Computed values

ordered Cs$_{0.5}$K$_{0.5}$NbO$_3$ [R3m]
functional: ωB97X
volume: 14.5 Å³ per atom

Ba8Bi4H2O [I4/mmm], electrons
functional: r2SCAN + spin-orbit coupling
remark: The undoped crystal's own electrons and holes change the coefficient by 10 μV/K or more up to 10¹⁸ per cm³ at 600 K and up to 10¹⁹ at 900 K, and the second set's often at heavier doping and lower temperature too. Those values, of which some even have their sign reversed, hang on the gap, and on giving electrons and holes the same relaxation time. r2SCAN usually makes a gap too narrow
thermopower S with 1e+19 carriers/cm³ at 900 K: -217 μV K⁻¹
thermopower S with 1e+20 carriers/cm³ at 900 K: -221 μV K⁻¹
thermopower S with 1e+21 carriers/cm³ at 900 K: -106 μV K⁻¹

Co5 Fe3 [P4mm], Mn$_\text{Fe}$ (site 1 of 3), 1 in 12
functional: r2SCAN+rVV10
remark: doubtful: it includes the strain energy of another functional's geometry
substitutional energy: -0.14 eV

Mo1 S1 Se1 [P$\bar{6}$m2], n-type carriers
functional: HSE06 + spin-orbit coupling
maximum PF/τ at 300 K: 8.8 ×10¹⁰ W/(m K² s)
maximum PF/τ at 600 K: 16 ×10¹⁰ W/(m K² s)
maximum PF/τ at 900 K: 23 ×10¹⁰ W/(m K² s)

Mg4TeSe2S [P-4m2], N on Se's site
functional: r2SCAN+rVV10 with HSE06 band edges
remark: further charges may be stable
zero-phonon energy for electron capture at a centre of charge 0: 2.00 eV

C, Li migration by the interstitial mechanism, diamond-cubic, charge +1
functional: RPA+ on r2SCAN's orbitals
3D migration barrier: 1.91 eV

ordered Al$_{0.25}$In$_{0.75}$P [Pm$\bar{3}$m]
functional: LDA
wavenumber of the lowest-lying optical phonon at the Brillouin zone centre (negative if imaginary): 46.55 cm^-1

Cu1 Pd1 S3 Sb1 [P2$_1$2$_1$2$_1$]
functional: r2SCAN
E(VB) − E(VB−1): 0.00 eV